{"compound": "MgN5TaTi2", "space_group": "No. 8", "method": "r²SCAN+rVV10", "volume of the unit cell (18 atoms) [Å³]": 200.5}
{"compound": "KSe4Sn2", "space_group": "No. 8", "method": "PET-MAD-S 1.6 (machine-learned potential)", "volume of the unit cell (28 atoms) [Å³]": 934.1}